According to r²SCAN+D3(BJ), Cd5OSe4 in I-4m2 has a unit cell volume (Z = 2) of 503.2 Å³.
At the GGA-PBEsol level, MnFeAs in P4/nmm shows a unit cell volume (6 atoms) of 76.77 Å³ and a volume per atom of 12.79 Å³.
At the r²SCAN level, Ru6Pt in R-3m shows a unit cell volume (hexagonal axes, 21 atoms) of 289.8 Å³.
At the r²SCAN level, Y2Co15Ga2 in R-3m shows a unit cell volume (hexagonal axes) of 734.2 Å³, a number of formula units Z of 3 and a volume per atom of 12.88 Å³.
At the r²SCAN level, Li3PaO4 in Pm-3n shows a unit cell volume (16 atoms) of 158.7 Å³ and a volume per atom of 9.920 Å³.
At the GGA-PBE level, Ag2CuSn in Pmm2 shows a unit cell volume (8 atoms) of 143.3 Å³.
At the r²SCAN level, Zr6RuSb2 in P-62m shows a unit cell volume of 195.9 Å³ and a number of atoms in the cell of 9.
According to r²SCAN+U, Cs16Li16Co7BO32 in P1 has a unit cell volume of 1188 Å³ and a number of formula units Z of 1.
At the r²SCAN+D3(BJ) level, AlGaB10N10As2 in P1 shows a unit cell volume of 296.7 Å³ and a number of atoms in the cell of 24.
At the GGA-PBEsol level, RhNi2Al4 in C2/m shows a unit cell volume of 187.9 Å³, a number of formula units Z of 2 and a volume per atom of 13.42 Å³.
According to PET-OMat-S (machine-learned potential), U2Ni2In in P4/mbm has a unit cell volume (10 atoms) of 192.7 Å³.
At the GGA-PBEsol level, Zn4Ga in C2/m shows a unit cell volume of 148.7 Å³ and a number of atoms in the cell of 10.
At the GGA-PBEsol level, B4AlSb3As2 in Imm2 shows a unit cell volume of 352.7 Å³ and a number of atoms in the cell of 20.
According to WC, zinc telluride (ZnTe) in P63mc has a unit cell volume (Z = 4) of 224.0 Å³ and a volume per atom of 28.00 Å³.
At the GGA-PBEsol level, MgCu2CoO4 in Pm shows a unit cell volume of 90.06 Å³ and a number of atoms in the cell of 8.
At the r²SCAN level, VFe2Pt6 in Fmmm shows a unit cell volume (Z = 4) of 519.8 Å³.
At the r²SCAN level, YInZrO5 in Cc shows a unit cell volume of 425.0 Å³ and a number of formula units Z of 4.
According to MACE-MPA-0 (machine-learned potential), MgVPBr in Pmm2 has a unit cell volume of 101.5 Å³ and a number of atoms in the cell of 4.
At the rev-vdW-DF2 level, diphosphorus pentaselenide (P2Se5) in Fdd2 shows a unit cell volume of 1572 Å³ and a number of atoms in the cell of 56.
According to B3LYP, HgZn15Ga8O16N8 in P1 has a unit cell volume of 591.4 Å³ and a number of formula units Z of 1.
At the r²SCAN level, CaYP7O20 in C2/c shows a unit cell volume (Z = 4) of 1754 Å³.
At the LDA level, LiYO2 in P4/nmm shows a unit cell volume of 94.61 Å³ and a number of atoms in the cell of 8.
According to GGA-PBEsol, La3NiAl5 in P-62m has a unit cell volume of 198.3 Å³ and a number of formula units Z of 1.
At the r²SCAN level, YScGaN3 in Imm2 shows a unit cell volume (Z = 2) of 143.9 Å³.